Simulation summary

GGA-PBEsol gives TaRuN (P4/nmm, No. 129) a unit cell volume of 70.62 Å³ and a number of formula units Z of 2.